Within r²SCAN with HSE06 band edges, Cl at the O position (ClO) in Li$_2$Mg$_2$P$_3$O$_9$N (No. 198) (site 12b at 0.01 0.89 0.21) is found to have a transition level ε(+/-) measured from the VBM of 4.39 eV and a transition level ε(+/-) measured down from the CBM of 3.07 eV.